Within r2SCAN+rVV10, ordered AlSb0.5P0.5 (No. 122) is found to have a highest phonon frequency of 452 cm-1, a highest longitudinal phonon frequency at gamma of 452 cm-1, a mean phonon frequency of 251 cm-1, a Debye temperature of the mean phonon frequency of 482 K, a widest phonon gap of 33 cm-1 and a zero point energy of 46.7 meV/atom. ruthenium diselenide (No. 205) was studied in r2SCAN, where its highest phonon frequency equals 304 cm-1, its highest longitudinal phonon frequency at gamma equals 304 cm-1, its mean phonon frequency equals 206 cm-1, its Debye temperature of the mean phonon frequency equals 395 K, its widest phonon gap equals 0 cm-1 and its zero point energy equals 38.3 meV/atom.